| crystal | space group | functional | result |
|---|---|---|---|
| Zr2NiAs | P2_1/m | r2SCAN+rVV10 | shear modulus 84 GPa; modulus of elasticity in tension 213 GPa |
| Ba2SrCa | Cmmm | r2SCAN | Ba 5d partial density of states at the Fermi level per eV per Ba atom 0.86; Sr 4d partial density of states at the Fermi level per eV per Sr atom 0.50; Ca 3d partial density of states at the Fermi level per eV per Ca atom 0.54 |
| CuInTiSe3 | P2_1/m | r2SCAN | average Bader charge of Cu 0.34 e; average Bader charge of In 0.72 e; average Bader charge of Ti 1.69 e; average Bader charge of Se -0.91 e |
| Rb2KV2F7 | I4/mmm | r2SCAN+U shifted to the HSE06 gap | photon energy at which the direct absorption coefficient reaches 1 μm⁻¹ 5.41 eV; theoretical onset–gap separation (E_onset − E_gap) 2.02 eV; photon energy at which the direct absorption coefficient reaches 10 μm⁻¹ 5.83 eV; direct optical absorption coefficient α at λ = 589 nm 0.00 per μm; ideal solar cell efficiency for a 0.5 μm thick absorber with direct absorption only 0.0 % |